1. LiMnTiO4 in C2/c: DFT-PBE total spin moment 0.00 μB/formula unit
2. NiFe in P-6m2, No. 187: DFT (r2SCAN) total spin moment 3.4 μB/formula unit
3. SrCdFeGaO5 in P212121, No. 19: r2SCAN+U total spin moment 0.00 μB/formula unit
4. BeTaBO5 in P21/c: hybrid DFT (HSE06) total spin moment 0.00 μB/formula unit
5. BiSbS in P-3m1, No. 164: r2SCAN+rVV10 total spin moment 0.00 μB/formula unit
6. LaFePd4 in Cmmm, No. 65: DFT-PBE total spin moment 3.56 μB/formula unit
7. Ba4Sn9Bi3 in R3m, No. 160: r2SCAN+rVV10 total spin moment 0.00 μB/formula unit
8. Rb4In2SnTa2O12 in P-3m1, No. 164: DFT (r2SCAN) total spin moment 0.00 μB/formula unit